First-principles data

monoclinic Nb4CN3 (space group Pm) by MACE-MPA-0 (machine-learned potential) -> lowest optical-branch frequency at the BZ center (negative for an imaginary mode) 114.8 1/cm
Sr3Rh7Si2 (space group R-3m) by DFT (r2SCAN) -> mean atomic volume 18.0 Å³/atom
orthorhombic IrPTe (space group Pmn21), temperature: 300 by Boltzmann equation in PET-MAD, on a structure that the potential relaxed and DFT didn't -> wave-like tunneling fraction of κL at 300 K from the Boltzmann transport equation with a machine learning potential 0.04 %, proportion of heat-carrying phonon scattering due to 4-phonon interactions at 300 K (Peierls-Boltzmann equation, machine-learning force field) 3.9 %, MLIP-BTE mean free path Λ50 at 50% thermal conductivity accumulation at 300 K 134.6 nm, phonon thermal conductivity along a at 300 K from the BTE with MLIP force constants 45.51 W/(m·K), lattice contribution to the thermal conductivity along b at 300 K (Boltzmann transport, ML interatomic potential) 30.78 W/(m·K), κL along c at 300 K (MLIP-BTE) 37.82 W/(m·K)
tetragonal LaScGe (space group P4/nmm) by DFT (r2SCAN) -> interband part of Im ε(ω) at a photon energy of 0.5 eV 15, interband part of Im ε(ω) at a photon energy of 0.75 eV 17, interband part of Im ε(ω) at a photon energy of 1 eV 17, interband part of Im ε(ω) at a photon energy of 1.25 eV 13, interband part of Im ε(ω) at a photon energy of 1.5 eV 13, interband part of Im ε(ω) at a photon energy of 2 eV 17
tetragonal La2MgIr4Sn3 (space group P-4m2) by DFT (r2SCAN) -> calculated bandgap energy 0.00 eV
15R-zinc sulphide (space group R3m) by DFT (r2SCAN) -> avg. Bader vol. (Zn) 13.1 Å^3, avg. Bader vol. (S) 26.1 Å^3
orthorhombic Ti6InBi (space group Amm2) by DFT (r2SCAN) -> magnetic moment 0.00 μ_B/atom
monoclinic Gd5V2O12 (space group C2), at 300 K by r2SCAN+U -> phonon thermal conductivity along the a axis 6.7 W/(m·K), b-axis lattice thermal conductivity 6.9 W/(m·K), lattice part of the thermal conductivity along c 6.1 W/(m·K)
tetragonal TbBi2O4Br (space group P4/mmm), at 600 K by DFT (r2SCAN) -> phonon thermal conductivity along the a axis 4.5 W/(m·K), b-axis lattice thermal conductivity 4.5 W/(m·K), lattice part of the thermal conductivity along c 0.82 W/(m·K)
orthorhombic AcBr2I (space group Cmcm), +2% uniaxial strain along [010] by DFT (r2SCAN) -> mean atomic volume 35.3 Å³/atom
orthorhombic CuFeO(PO4) (space group Pnma) by r2SCAN+U -> avg. Bader vol. (Cu) 9.6 Å^3, avg. Bader vol. (Fe) 7.9 Å^3, avg. Bader vol. (P) 2.7 Å^3, avg. Bader vol. (O) 13.3 Å^3
orthorhombic MgCd2Se3 (space group Imm2) by AMSET without the carriers' screening of phonons (r2SCAN's bands fitted to HSE06's, with spin-orbit coupling) -> ratio of POP to total scattering rate for electrons in the pristine crystal at T = 600 K 96 %, AMSET peak σS² along the most favourable axis divided by σS² along the least favourable axis at equal n-type doping and 600 K 1.0, (S²σ)_max along the best-performing axis (n-type, T = 600 K, AMSET) 3.6 μW/(cm K²), electrical conductivity at an electron concentration of 10¹⁹ cm⁻³ and 600 K (AMSET) 116 S/cm, electron mobility at n = 10¹⁹ cm⁻³ and 600 K (AMSET) 73 cm²/(V s)
trigonal HoYCBr2 (space group P3m1) by r2SCAN+rVV10 (remark: 4f levels left out) -> convex hull distance ΔE_hull 1 meV/atom, mass density 6.04 g/cc
La2Ga2Sn (space group P4/mbm) by DFT (r2SCAN) -> hyperbolic window width 0.00 eV, average imaginary part of the interband relative permittivity (800–2500 nm) 42
CsTi(SO4)2 (space group P-1) by r2SCAN+U -> electron DOS mass mde 9.5 m0, effective density of states at the conduction band edge at 300 K 7.3e+20 per cm³, energy difference from the first conduction band to the next with the same spin 0.03 eV, opposite-spin CB edge relative to the overall CB minimum 0.63 eV, mh 14 m0, hole DOS mass mdh 8.5 m0
BaTiIrO6 (space group P312) by hybrid DFT (HSE06) -> calculated bandgap energy 2.00 eV
orthorhombic K5GaO4 (space group Pmmn) by hybrid DFT (HSE06) -> calculated minimum direct energy gap 3.45 eV, calculated E_gap with SO coupling 3.45 eV
orthorhombic C3H6MnN4O4 (space group Pca21), (100)-oriented surface, top layer half a layer of H, then O by r2SCAN+rVV10 -> surface energy σ 0.56 J/m2
monoclinic C16H10N4O5 (space group C2/c) by r2SCAN+rVV10 -> me* at 7° from the ab-plane normal 2.0 m0, conduction-band effective mass at 7° from the a axis 4.5 m0, electron effective mass along b 13 m0
monoclinic NaCu3F7 (space group C2/c) by r2SCAN+U -> maximum local magnetic moment 0.80 μB, μ_0M_s 0.00 T, energy gain of the FM state over the most stable alternative spin configuration -18 meV per magnetic atom
m-hafnia, In_{Hf}–Cu_{i} center by DFT (r2SCAN) (remark: the host may rearrange around In_Hf–Cu_i(-2)) -> metastable charge-state transition level (1−/2−) referenced to the VBM 3.90 eV
Sr2AgAuO4 (space group C2/m), electrons by HSE06 + spin-orbit coupling -> Seebeck coefficient at 900 K and a carrier concentration of 1e+18 cm⁻³ -739 μV/K, Seebeck coefficient at 900 K and a carrier concentration of 1e+19 cm⁻³ -541 μV/K, Seebeck coefficient at 900 K and a carrier concentration of 1e+20 cm⁻³ -344 μV/K, Seebeck coefficient at 900 K and a carrier concentration of 1e+21 cm⁻³ -155 μV/K
orthorhombic Cd3S2Se (space group Immm), at 1.5 GPa by MS-B86bl -> mean atomic volume 21.1 Å³/atom
cubic Yb3TlN (space group Pm-3m) by DFT (r2SCAN) -> mean atomic volume 22.0 Å³/atom
orthorhombic CaV2O4 (space group C2221) by r2SCAN+U -> first moment of the normalized calcium partial phonon density of states 244 1/cm, first moment of the normalized vanadium partial phonon density of states 286 1/cm, first moment of the normalized oxygen partial phonon density of states 439 1/cm
trigonal HgSbP (space group P3m1) by Eliashberg theory (on r2SCAN's linear response, with PBEsol's spin-orbit correction) -> Sommerfeld coefficient γ (r2SCAN, SOC-corrected where applicable) 3.48 mJ/(mol K²), superconducting transition temperature from anisotropic Eliashberg theory in r2SCAN, including any correction for spin-orbit coupling 3.7 K, λep 0.95, superconducting critical temperature Tc from the isotropic Eliashberg equations 3.8 K, superconducting gap variation across the Fermi surface (r2SCAN, SOC-corrected where applicable) 34 %, intrinsic London penetration depth from r²SCAN, with any correction for spin-orbit coupling 58 nm
monoclinic manganese dihydrogen diphosphate (space group C2/c) by r2SCAN+U -> energy separation to the next valence band of the same spin 0.00 eV
tetragonal LuSnO (space group P4/nmm) by BLYP -> mean atomic volume 20.6 Å³/atom
tetragonal Nb2PdCu (space group P4/mmm) by DFT (r2SCAN) -> Nb 4d PDOS at EF (states/eV/Nb atom) 0.91, Pd 4d PDOS at EF (states/eV/Pd atom) 0.27, Cu 3d PDOS at EF (states/eV/Cu atom) 0.15
orthorhombic Sr2Ag5Zn4 (space group Fmmm) by DFT (r2SCAN) (remark: metallic, and in good metals electrons carry most of the heat) -> bulk-to-shear modulus ratio 2.79, longitudinal speed of sound 3.60 km s⁻¹, transverse sound velocity 1.77 km s⁻¹, average speed of sound 1.99 km s⁻¹, Debye temperature TD 214 K, amorphous limit of the lattice thermal conductivity 0.52 W/(m·K)
rhombohedral HfZrSn2O6 (space group R3) by r2SCAN+rVV10 -> enthalpy of formation -2.73 eV per atom
CaC2O4 (space group Pmna), (001) surface, ending in CaO over 2 O by DFT (r2SCAN) -> vertical relaxation of surface calcium (negative towards the centre of the slab) -0.22 Å, vertical relaxation of surface oxygen (negative towards the centre of the slab) -0.07 Å